Calculated properties

When MgAu3Al5 (space group Imm2) is calculated with r²SCAN, the mean linear thermal expansion at 300 K in the full quasi-harmonic approximation by r2SCAN is 12.1 10⁻⁶/K and the share of the positive part of the expansion at 300 K that modes with a negative Grüneisen parameter cancel, by r2SCAN is 0.00 %.